Simulation summary

r²SCAN predicts that calcium cobalt carbide (Ca₃CoC₄) in No. 12 has a total magnetic moment of 0.00 μB/formula unit.

r²SCAN predicts that SrRhO3 in Pnma has a total magnetic moment of 1.0 μB/formula unit.

r²SCAN gives Nb4Si in P4/nbm a total magnetic moment of 0.00 μB/formula unit.

HSE06 gives MgCdZnCuO₄ in No. 6 (remark: another spin order may be lower) a total magnetic moment of 1.00 μB/formula unit.

r2SCAN+rVV10 gives sodium indium sulfide (Na₇InS₃) in No. 139 a total magnetic moment of 0.00 μB/formula unit.

OFR2 gives rhodium iron bismuth oxide (RhFeBi₂O₈) in No. 65 (remark: another spin order may be lower) a total magnetic moment of 4.86 μB/formula unit.

vdW-DF3-opt2 predicts that ScTeBr in Pmmn has a total magnetic moment of 0.00 μB/formula unit.

r2SCAN+U gives BaMn₂(P₂O₇)₂ in No. 2 a total magnetic moment of 0.00 μB/formula unit.

r²SCAN gives Ag₂HgSiSe₄ in No. 121 a total magnetic moment of 0.00 μB/formula unit.

PBEsol gives terbium manganese boride (TbMn₂B₂) in No. 139 (remark: not the ground state) a total magnetic moment of 7.90 μB/formula unit.

r²SCAN gives potassium actinium fluoride (KAcF₄) in No. 141 a total magnetic moment of 0.00 μB/formula unit.

r2SCAN+rVV10 gives magnesium tin antimonide (MgSnSb₂) in No. 112 a total magnetic moment of 0.00 μB/formula unit.

r2SCAN+U predicts that bismuth chromium oxide (Bi₃Cr₃O₁₁) in No. 201 (remark: the magnetic order is undecided) has a total magnetic moment of 5.00 μB/formula unit.

r²SCAN predicts that LuMn₆Sn₆ intermetallic in No. 191 has a total magnetic moment of 0.00 μB/formula unit.

r²SCAN predicts that lithium zirconium oxide (Li₃Zr₄O₂) in No. 164 has a total magnetic moment of 0.00 μB/formula unit.

rSCAN predicts that Hf2VSe3Te3 in P3m1 (remark: another spin order may be lower) has a total magnetic moment of 1.22 μB/formula unit.